{"formula": "Ca2 Ni1 O4", "sg": "No. 139", "xc": "DFT-r2SCAN", "energy above hull (E_hull) [meV atom⁻¹]": 65, "cohesive energy per atom [eV atom⁻¹]": 5.12, "density of states at the Fermi level [per eV per atom]": 0.45, "Sommerfeld parameter γ from the bare DOS at E_F [mJ/(mol K²)]": 7.42, "D_calc [g/cm3]": 4.27}
{"formula": "N5 Nb4", "sg": "No. 87", "xc": "PBEsol+DMFT", "electronic specific heat coefficient [mJ/(mol K²)]": 4.410}
{"formula": "Ga2 Mg2 Pd3", "sg": "No. 12", "xc": "DFT-r2SCAN", "energy above hull (E_hull) [meV atom⁻¹]": 71, "cohesive energy per atom [eV atom⁻¹]": 3.65, "density of states at the Fermi level [per eV per atom]": 0.28, "Sommerfeld parameter γ from the bare DOS at E_F [mJ/(mol K²)]": 4.62, "D_calc [g/cm3]": 7.66}
{"formula": "Ba1 Bi2 Cs2 In1", "sg": "No. 26", "xc": "r2SCAN+rVV10", "energy above hull (E_hull) [meV atom⁻¹]": 33, "cohesive energy per atom [eV atom⁻¹]": 2.61, "density of states at the Fermi level [per eV per atom]": 0.17, "Sommerfeld parameter γ from the bare DOS at E_F [mJ/(mol K²)]": 2.34, "D_calc [g/cm3]": 6.18, "E_form (SOC) [eV atom⁻¹]": -0.684}
{"formula": "As2 Ce1 Mg1 Ni2", "sg": "No. 164", "xc": "DFT-r2SCAN", "energy above hull (E_hull) [meV atom⁻¹]": 23, "cohesive energy per atom [eV atom⁻¹]": 4.29, "density of states at the Fermi level [per eV per atom]": 0.65, "Sommerfeld parameter γ from the bare DOS at E_F [mJ/(mol K²)]": 9.24, "D_calc [g/cm3]": 7.09}
{"formula": "Au2 Sr1 Zn1", "sg": "No. 166", "xc": "DFT-r2SCAN", "energy above hull (E_hull) [meV atom⁻¹]": 35, "cohesive energy per atom [eV atom⁻¹]": 3.14, "density of states at the Fermi level [per eV per atom]": 0.36, "Sommerfeld parameter γ from the bare DOS at E_F [mJ/(mol K²)]": 3.40, "D_calc [g/cm3]": 9.70, "E_form (SOC) [eV atom⁻¹]": -0.615}
{"formula": "Be1 Se4 Zn3", "sg": "No. 215", "xc": "DFT-r2SCAN", "vib. entropy (50 K) [J/(mol K)]": 28.8, "vib. entropy (100 K) [J/(mol K)]": 88.8, "vib. entropy (200 K) [J/(mol K)]": 188.8, "vib. entropy (298 K) [J/(mol K)]": 258.4, "vib. entropy (600 K) [J/(mol K)]": 392.0, "vib. entropy (1000 K) [J/(mol K)]": 492.0}
{"formula": "a-Si30.9Ca8.3B4.3O16.4N40.1", "xc": "r2SCAN+rVV10", "remark": "a learned potential made the glass", "vibrational entropy S_vib at 300 K [k_B per atom]": 1.50, "zero-point energy [meV atom⁻¹]": 104}
{"formula": "amorphous Zn30Sn28In24Ga18 oxide", "xc": "r2SCAN+rVV10", "remark": "a learned potential made the glass", "vibrational entropy S_vib at 300 K [k_B per atom]": 2.56, "zero-point energy [meV atom⁻¹]": 64.1}
{"formula": "H1 Se1 Y1", "sg": "No. 187", "xc": "DFT-r2SCAN", "C_V at 50 K [J/(mol K)]": 12.6, "C_V at 100 K [J/(mol K)]": 33.0, "C_V at 200 K [J/(mol K)]": 45.9, "C_V at 298 K [J/(mol K)]": 52.5, "C_V at 600 K [J/(mol K)]": 65.1, "C_V at 1000 K [J/(mol K)]": 70.5}
{"formula": "Co4 Cu1 Ni3", "sg": "No. 10", "case": "-2% uniaxial strain parallel to [010]", "xc": "PBEsol+DMFT", "electronic specific heat coefficient [mJ/(mol K²)]": 136.56}
{"formula": "Li3CeTh2Te6", "sg": "C2/m", "xc": "r2SCAN+rVV10", "energy above hull (E_hull) [meV atom⁻¹]": 63, "cohesive energy per atom [eV atom⁻¹]": 4.41, "density of states at the Fermi level [per eV per atom]": 0.67, "Sommerfeld parameter γ from the bare DOS at E_F [mJ/(mol K²)]": 19.0, "D_calc [g/cm3]": 6.50, "E_form (SOC) [eV atom⁻¹]": -1.337}
{"formula": "Zr6IrIn", "sg": "R-3", "xc": "DFT-r2SCAN", "energy above hull (E_hull) [meV atom⁻¹]": 66, "cohesive energy per atom [eV atom⁻¹]": 5.83, "density of states at the Fermi level [per eV per atom]": 1.02, "Sommerfeld parameter γ from the bare DOS at E_F [mJ/(mol K²)]": 19.36, "D_calc [g/cm3]": 8.27, "E_form (SOC) [eV atom⁻¹]": -0.372}
{"formula": "Y4Rh2Cu", "sg": "R-3m", "xc": "DFT-r2SCAN", "energy above hull (E_hull) [meV atom⁻¹]": 50, "cohesive energy per atom [eV atom⁻¹]": 5.04, "density of states at the Fermi level [per eV per atom]": 0.68, "Sommerfeld parameter γ from the bare DOS at E_F [mJ/(mol K²)]": 11.27, "D_calc [g/cm3]": 6.52}
{"formula": "H1 Na2 O3 P1", "sg": "No. 14", "xc": "DFT-r2SCAN", "vib. entropy (50 K) [J/(mol K)]": 9.8, "vib. entropy (100 K) [J/(mol K)]": 38.5, "vib. entropy (200 K) [J/(mol K)]": 93.1, "vib. entropy (298 K) [J/(mol K)]": 135.8, "vib. entropy (600 K) [J/(mol K)]": 227.5, "vib. entropy (1000 K) [J/(mol K)]": 306.6}
{"formula": "Ca1 Ga4 Ni1 Pd2", "sg": "No. 166", "xc": "DFT-r2SCAN", "energy above hull (E_hull) [meV atom⁻¹]": 99, "cohesive energy per atom [eV atom⁻¹]": 3.83, "density of states at the Fermi level [per eV per atom]": 0.33, "Sommerfeld parameter γ from the bare DOS at E_F [mJ/(mol K²)]": 6.24, "D_calc [g/cm3]": 7.21}